Computed values

## LiPt4InBi3 (space group P-6m2)
r²SCAN results
volume of the conventional unit cell: 185.1 Å³
number of atoms in the cell: 9